Within mBEEF, Pt4BP (space group P4/mmm) is found to have a unit cell volume of 81.98 Å³, a number of atoms in the cell of 6 and a volume per atom of 13.66 Å³.
monoclinic MgZnGe₂As₄ (space group #7) was studied in HISS, where its unit cell volume (16 atoms) equals 373.9 Å³ and its volume per atom equals 23.37 Å³.
Cs2SrCdBi2 (space group P-4m2) was studied in DFT-PBEsol, where its unit cell volume equals 250.7 Å³, its number of formula units Z equals 1 and its volume per atom equals 41.78 Å³.
Within DFT-PBEsol, monoclinic Ca₃LaRh₄Sn₈ (space group #8) is found to have a unit cell volume of 704.7 Å³ and a number of atoms in the cell of 32.
Within DFT-PBEsol, orthorhombic In₅AlN₆ (space group #65) is found to have a unit cell volume (Z = 2) of 287.0 Å³ and a volume per atom of 11.96 Å³.
Within Stillinger-Weber (force field), rhombohedral Zn₅STe₄ (space group #160) is found to have a unit cell volume (hexagonal axes) of 795.9 Å³ and a number of formula units Z of 3.
TlCl (space group Fm-3m) was studied in DFT (LDA), where its unit cell volume equals 241.8 Å³ and its number of formula units Z equals 4.
trigonal Hf₂N₂S (space group #164) was studied in DFT-r2SCAN, where its unit cell volume equals 70.60 Å³ and its number of atoms in the cell equals 5.
orthorhombic HfFeSi (space group #62) was studied in r²SCAN+rVV10, where its unit cell volume equals 177.4 Å³ and its number of formula units Z equals 4.
monoclinic Ba₃FeWN₅ (space group #12) was studied in DFT-r2SCAN, where its unit cell volume (40 atoms) equals 739.6 Å³.
Within BEEF-vdW, hexagonal Ti₆AgSn₂ (space group #189) is found to have a unit cell volume (Z = 1) of 168.0 Å³ and a volume per atom of 18.67 Å³.
Within PET-MAD-S 1.6 (machine-learned potential), rock-salt SnS is found to have a unit cell volume (8 atoms) of 197.9 Å³ and a volume per atom of 24.74 Å³.
PtTiGeSi (space group Pmn21) was studied in MACE-MPA-0 (machine-learned potential), where its unit cell volume (8 atoms) equals 129.8 Å³.
Within DFT-r2SCAN, tetragonal Y₂MgPt₄Si₃ (space group #115) is found to have a unit cell volume of 177.0 Å³ and a number of atoms in the cell of 10.
hexagonal Ti₂B₂Sb (space group #187) was studied in DFT-PBE, where its unit cell volume equals 64.50 Å³ and its number of formula units Z equals 1.
Within DFT-r2SCAN, FeMn3Co2Pt4 (space group Amm2) (remark: not the ground state) is found to have a unit cell volume (20 atoms) of 281.2 Å³ and a volume per atom of 14.06 Å³.